At the r²SCAN level, RhIr₂ in Immm, no. 71 shows a lowest Γ-point phonon frequency excluding acoustic modes (imaginary reported as negative) of 128.6 1/cm, a mean coefficient of linear thermal expansion at T = 300 K of 6.809 10⁻⁶/K, an average Grüneisen parameter at 300 K of 2.467, a heat capacity C_p at 300 K of 74.40 J/(mol K) and an entropy at 298.15 K of 102.06 J/(mol K).

At the r²SCAN level, WBiO₄F in C2/m, no. 12 shows a heat capacity at constant volume (50 K) of 46.2 J/(mol K), a heat capacity at constant volume (100 K) of 82.6 J/(mol K), a heat capacity at constant volume (200 K) of 120.4 J/(mol K), a heat capacity at constant volume (298 K) of 138.6 J/(mol K), a heat capacity at constant volume (600 K) of 161.7 J/(mol K) and a heat capacity at constant volume (1000 K) of 169.4 J/(mol K).

According to PBEsol+DMFT, BaCo2Ge in P63/mmc has a γ of 23.656 mJ/(mol K²).

At the r²SCAN+rVV10 level, AgPdS4 in C2/m shows a formation energy relative to the convex hull of 133 meV/atom, an energy of cohesion of 3.40 eV per atom, a DOS(E_F) of 0.40 per eV per atom, a Sommerfeld parameter γ from the bare DOS at E_F of 5.64 mJ/(mol K²) and a density of 4.23 g/cc.

At the r²SCAN+rVV10 level, MgCa₃Se₄ in P4/mmm, no. 123 shows a heat capacity at constant volume (50 K) of 63.2 J/(mol K), a heat capacity at constant volume (100 K) of 134.4 J/(mol K), a heat capacity at constant volume (200 K) of 178.4 J/(mol K), a heat capacity at constant volume (298 K) of 189.6 J/(mol K), a heat capacity at constant volume (600 K) of 196.8 J/(mol K) and a heat capacity at constant volume (1000 K) of 198.4 J/(mol K).

According to r²SCAN, RhGaZn₃O₆ in R3m, no. 160 has a vibrational entropy S_vib at T = 50 K of 12 J/(mol K), a vibrational entropy S_vib at T = 100 K of 50 J/(mol K), a vibrational entropy S_vib at T = 200 K of 134 J/(mol K), a vibrational entropy S_vib at T = 298 K of 209 J/(mol K), a vibrational entropy S_vib at T = 600 K of 374 J/(mol K) and a vibrational entropy S_vib at T = 1000 K of 507 J/(mol K).

According to r²SCAN+U, CoAl4B2O10 in P21/c has a heat capacity at constant volume (50 K) of 8 J/(mol K), a heat capacity at constant volume (100 K) of 53 J/(mol K), a heat capacity at constant volume (200 K) of 168 J/(mol K), a heat capacity at constant volume (298 K) of 253 J/(mol K), a heat capacity at constant volume (600 K) of 362 J/(mol K) and a heat capacity at constant volume (1000 K) of 400 J/(mol K).

According to PBEsol+DMFT, beta-MoB in Cmcm, no. 63 has a γ of 2.302 mJ/(mol K²). As measured, MoB (phase not stated) has a Sommerfeld coefficient of 2.32 mJ/(mol K²).